Calculated properties

r²SCAN gives breyite (CaSiO3) an ionisation energy of a hydrogen-like donor of 146.2 meV, a donor Bohr radius of 6.1 Å and an effective static dielectric constant seen by a point charge of 8.6.